Simulation summary

PbSn2SSe2 (Fmmm)
functional: GAM
unit cell volume (Z = 4): 718.0 Å³
volume per atom: 29.92 Å³

HfSbTe (P4/nmm, tetragonal)
functional: r²SCAN+D4
unit-cell volume (Z = 2): 149.2 Å³

TaRu2Al5 (I4/mmm, tetragonal)
functional: HSE06
conventional cell volume: 237.2 Å³
number of formula units Z: 2

CuGaO2 (P4mm, tetragonal)
functional: PBE+D3(BJ)
cell volume V (Z = 1): 49.08 Å³

Sr5Lu8O17 (C2/m, monoclinic)
functional: r²SCANh
unit-cell volume: 1700 Å³
number of formula units Z: 4

Li2AuBi (F-43m)
functional: PBEsol
unit cell volume (Z = 4): 300.0 Å³

K2MgZnF6 (Fm-3m, cubic)
functional: LDA
unit-cell volume: 498.4 Å³
number of formula units Z: 4
volume per atom: 12.46 Å³

BAl3N3P (Amm2, orthorhombic)
functional: r2SCAN
cell volume V: 177.9 Å³
number of atoms in the cell: 16